Calculated properties

Within r²SCAN with spin–orbit coupling, Ga2Mg3Br8 (C2/m) is found to have a r2SCAN-calculated gap including spin-orbit effects of 3.56 eV.
Ac2CrO6 (C2/c) was studied in r²SCAN with spin–orbit coupling, where its r2SCAN-calculated gap including spin-orbit effects equals 1.99 eV.
InPb2TlF8 (P2/m) was studied in r²SCAN with spin–orbit coupling, where its r2SCAN-calculated gap including spin-orbit effects equals 3.42 eV.
antimony sulfoiodide (Pnma) was studied in r²SCAN with spin–orbit coupling, where its r2SCAN-calculated gap including spin-orbit effects equals 1.48 eV. Measurements on it find an optical gap of 1.95 eV (paraelectric, 300 K, optical absorption edge).
Within r²SCAN with spin–orbit coupling, Sr3MgSiN4 (Pnna) is found to have a r2SCAN-calculated gap including spin-orbit effects of 1.98 eV.
Within r²SCAN with spin–orbit coupling, AgLi3Cl4 (Pmn21) is found to have a r2SCAN-calculated gap including spin-orbit effects of 4.08 eV.